DFT results

According to r2SCAN+rVV10, Na2NpPaTe4 in No. 10 has a unit cell volume (Z = 1) of 256.1 Å³.

According to r2SCAN+rVV10, Ba2Bi4Mg2Y in No. 12 has a unit cell volume of 604.4 Å³, a number of formula units Z of 2 and a volume per atom of 33.58 Å³.